Simulation summary

Compound & Case & Functional & Frequency ω at which the normalized cumulative κ$_L$ reaches 50% [cm-1] & Frequency ω at which the normalized cumulative κ$_L$ reaches 90% [cm-1] \\
\hline
brownmillerite-type Ca$_2$Cr$_2$O$_5$ & for T = 600 K & r2SCAN+U & 71 & 396 \\